{"compound": "Mo3Se3Te5Ti", "space_group": "P1, No. 1", "system": "substitutional antimony on the selenium site (next to 1 Mo and 2 Ti), substituted fraction x = 1/6", "method": "r2SCAN+rVV10", "density of states within about 0.4 eV of the Fermi energy [states/eV per atom]": 0.466}
{"compound": "TaZn5Zr4", "space_group": "P4/mmm, No. 123", "method": "DFT-r2SCAN", "maximum ρλ over the transport axes [×10⁻¹⁶ Ω m²]": 52.6}
{"compound": "As4SSc5", "space_group": "Immm, No. 71", "method": "DFT-r2SCAN", "volume per atom [Å3/atom]": 20.0}
{"compound": "K3B3O4(OH)4·2H2O", "space_group": "Cmc21, No. 36", "method": "DFT-r2SCAN", "dE_g/dP [meV/GPa]": 89.7, "computed band-gap deformation potential dE_g/d ln V [eV]": -3.30, "computed slope of the minimum direct gap vs. ln(V/V0) [eV]": -3.49, "bulk modulus [GPa]": 36.8}
{"compound": "BaCaO8S2", "space_group": "P-3m1, No. 164", "method": "DFT-r2SCAN", "conduction-band density-of-states effective mass [m0]": 0.68, "electron effective density of states (Nc) at 300 K [cm⁻³]": 1.4e+19, "energy offset of the second conduction band from the first [eV]": 0.85, "effective hole mass [m0]": 2.9, "m*_DOS,h [m0]": 4.8, "effective density of states at the valence band edge at 300 K [cm⁻³]": 2.6e+20}
{"compound": "Co3GeSi2", "space_group": "P6/mmm, No. 191", "method": "DFT-r2SCAN", "main component Vzz of the EFG tensor at Co [×10²¹ V/m²]": -4.82, "asymmetry parameter η of the Co EFG tensor": 0.35, "absolute value of the nuclear quadrupole coupling constant of cobalt [MHz]": 49.0, "highest Co NQR frequency [MHz]": 10.4, "main component Vzz of the EFG tensor at Ge [×10²¹ V/m²]": 31.0, "asymmetry parameter η of the Ge EFG tensor": 0.00}
{"compound": "As2S4Sr", "space_group": "P1, No. 1", "method": "AFQMC on cohesion (against r2SCAN)", "cohesive energy correction ΔE_coh from AFQMC [eV/atom]": 0.04}
{"compound": "cubic diamond (carbon)", "method": "DFT-r2SCAN", "energy difference ΔE with respect to the C2/m phase [meV atom⁻¹]": -229.7}
{"compound": "KCa2(HPO4)(H2PO4)3·2H2O", "space_group": "P1, No. 1", "method": "DFT-r2SCAN", "incompressibility [GPa]": 45}
{"compound": "AgInTe2", "space_group": "I-42d", "system": "electrons", "method": "HSE06 with spin–orbit coupling", "Seebeck coefficient S at T = 300 K and doping concentration 1e+18 cm⁻³ [μV/K]": -184, "Seebeck coefficient S at T = 300 K and doping concentration 1e+19 cm⁻³ [μV/K]": -60}
{"compound": "FI2La", "space_group": "P63/mmc, No. 194", "method": "PBEsol+D3(BJ)", "hole effective mass mh* harmonically averaged over directions [m0]": 0.503, "Hill shear modulus [GPa]": 22.37, "Young's modulus (Voigt–Reuss–Hill average) [GPa]": 56.92, "c11 [GPa]": 92.03, "c12 [GPa]": 40.42}
{"compound": "MoNbSSe3", "space_group": "Pmm2, No. 25", "system": "neutral molybdenum-on-niobium antisite (next to 6 Se), pure-element reservoirs, 24-atom supercell", "method": "MACE-MPA-0 (machine-learned potential)", "remark": "doubtful: it includes the strain energy of another functional's geometry", "E_f [eV]": 0.52}
{"compound": "CrNa2S6Sb2", "space_group": "C2/m, No. 12", "method": "DFT-r2SCAN", "minimum Cr–S interatomic distance [Å]": 2.42, "minimum Sb–S interatomic distance [Å]": 2.64, "minimum Na–S interatomic distance [Å]": 2.85}
{"compound": "BaMgTe2", "space_group": "Pnma, No. 62", "system": "magnesium-on-barium antisite, growth conditions giving the lowest defect formation energy", "method": "r2SCAN+rVV10 with HSE06 band edges", "formation energy E_f of the defect with charge 0 for a Fermi level at the top of the valence band [eV]": 0.58}
{"compound": "Sn3(P2O7)2", "space_group": "P21/c", "method": "DFT-r2SCAN", "ΔE(VB1–VB2) [eV]": 0.00}
{"compound": "Li7RhO6", "space_group": "R3", "method": "DFT-r2SCAN", "net spin moment [μB per atom]": 0.14}
{"compound": "tetragonal SRO327", "method": "DFT-r2SCAN", "pressure shift rate of the highest-frequency vibrational mode [cm-1/GPa]": 5.2, "mode Grüneisen parameter γ(ω_max)": 1.34, "lowest mode Grüneisen constant from 50 cm-1 upwards": 0.55, "K0 [GPa]": 157}
{"compound": "CeK2O3", "space_group": "C2/m, No. 12", "method": "DFT-r2SCAN", "conduction-band density-of-states effective mass [m0]": 23, "electron effective density of states (Nc) at 300 K [cm⁻³]": 2.7e+21, "energy offset of the second conduction band from the first [eV]": 0.00, "effective hole mass [m0]": 7.1, "m*_DOS,h [m0]": 6.5, "effective density of states at the valence band edge at 300 K [cm⁻³]": 4.1e+20}
{"compound": "As2B3InP2", "space_group": "Amm2, No. 38", "method": "DFT (LDA)", "volume per atom [Å3/atom]": 15.6}
{"compound": "NbRuGe", "space_group": "P-6m2", "system": "(11-20) surface, 10.6 Å film", "method": "DFT-r2SCAN", "computed band-gap energy [eV]": 0.00}
{"compound": "distorted perovskite calcium hafnium sulfide", "system": "holes", "method": "HSE06 with spin–orbit coupling", "peak τ-scaled power factor σS²/τ at 300 K [×10¹⁰ W/(m K² s)]": 7.6, "peak τ-scaled power factor σS²/τ at 600 K [×10¹⁰ W/(m K² s)]": 21, "peak τ-scaled power factor σS²/τ at 900 K [×10¹⁰ W/(m K² s)]": 34}
{"compound": "Ca5Pd4", "space_group": "C2/m", "method": "DFT-r2SCAN", "Pd–Pd nearest-neighbor distance [Å]": 2.70, "minimum Ca–Pd interatomic distance [Å]": 2.84}
{"compound": "Fe13O30Ti7", "space_group": "P1, No. 1", "method": "r2SCAN+U", "effective density of states at the valence band edge at 300 K [cm⁻³]": 1.1e+21, "valence-band separation Ev1 − Ev2 within the VBM spin channel [eV]": 0.03, "energy distance to the opposite-spin VBM [eV]": 0.02}
{"compound": "Ge2IrSm", "space_group": "Immm, No. 71", "method": "DFT-r2SCAN", "average net Bader charge per Sm atom [e]": 1.61, "average net Bader charge per Ir atom [e]": -1.32, "average net Bader charge per Ge atom [e]": -0.15}